Simulation summary

Crystal & Space group & Method & Remark & Net magnetic moment [μB per formula unit] \\
\hline
Na3MnRhO3F2 & P3m1 & r2SCAN+U & - & 0.00 \\
Cs2AgNiF6 & Pmc21 & r2SCAN+U & - & 0.00 \\
Sn2Te3 & R-3m & optB86b-vdW & - & 0.00 \\
RuCo3 & P-6m2 & DFT (LDA) & other calculations of this phase find no net moment & 3.65 \\
Ag2CoAl3 & P4/mmm & DFT (LDA) & - & 0.35 \\
GeV3OS4 & P-1 & r2SCAN+rVV10 & - & 1.79 \\
CoPtAl6 & R3m & DFT (PBEsol) & another spin order may be lower & 0.93 \\
LiGdS2 & R-3m & DFT (r2SCAN) & - & 0.00 \\
Sr2RhO2S2 & I4/mmm & DFT (PBEsol) & another spin order may be lower & 1.06 \\
CsVAs2S7 & C2 & DFT (PBEsol) & another spin order may be lower & 1.63 \\
RbBa2CuC6 & P-6m2 & hybrid DFT (HSE06) & - & 0.00 \\
In13P11S3 & P3 & r2SCAN+rVV10 & - & 0.00 \\
NdAg9Au17 & Imm2 & DFT (r2SCAN) & 4f moments left out & 0.00 \\
spinel trinickel tetrasulfide & - & PBE+U & - & 0.20 \\
YMn2Si2 & I4/mmm & DFT (r2SCAN) & - & 0.00 \\
La3Al2Sn2 & Immm & DFT (r2SCAN) & - & 0.00 \\